Calculated properties

crystal, symmetry, theory, result
TaNb3Ru2, Amm2, DFT (r2SCAN), volume of the conventional unit cell 198.3 Å³; number of atoms in the cell 12
orthorhombic Y₆O, "Pnma, No. 62", DFT (r2SCAN), cell volume (Z = 4) 782.0 Å³
monoclinic SnBaS₂, "P2₁/c, No. 14", LAK, cell volume (16 atoms) 497.8 Å³
trigonal Gd₂CF₂, "P3̄m1, No. 164", DFT (r2SCAN), volume of the unit cell 77.25 Å³; number of atoms in the cell 5
rhombohedral MgFeTiP₃O₁₂, "R3c, No. 161", r2SCAN+U, "unit cell volume (hexagonal axes, Z = 6) 1298 Å³"
TaNb2, Cmcm, SG4, cell volume V (12 atoms) 211.3 Å³
orthorhombic NiNa₂Se₂, "Cmc2₁, No. 36", DFT (PBEsol), cell volume V 418.5 Å³; number of formula units Z 4
orthorhombic CdZn₂O₃, "Cmc2₁, No. 36", DFT (PBE), conventional cell volume (Z = 4) 327.7 Å³
tetragonal SnCs₂Cl₃Br, "I4mm, No. 107", DFT (r2SCAN), conventional cell volume 547.6 Å³; number of formula units Z 2; volume per atom 39.12 Å³
Hf2PdN, R3m, r2SCAN+rVV10, "conventional cell volume (hexagonal axes, Z = 3) 179.2 Å³"
hexagonal TeAsCl, "P6₃mc, No. 186", rVV10, unit cell volume (6 atoms) 165.8 Å³
rocksalt strontium oxide, -, DFT (LDA), unit cell volume 130.8 Å³; number of atoms in the cell 8
triclinic C₇H₅Cl₂NO, "P1̄, No. 2", r2SCAN+rVV10, unit cell volume (64 atoms) 728.3 Å³
orthorhombic ordered GaP₀.₂As₀.₆Sb₀.₂, "Imm2, No. 44", optPBE-vdW, unit-cell volume (20 atoms) 493.0 Å³
tetragonal Ni₂NbSi₂, "I4/mmm, No. 139", vdW-DF2, unit cell volume (Z = 2) 138.1 Å³
tetragonal ZnNbNO, "P4/nmm, No. 129", DFT (LDA), volume of the unit cell (Z = 2) 83.44 Å³; volume per atom 10.43 Å³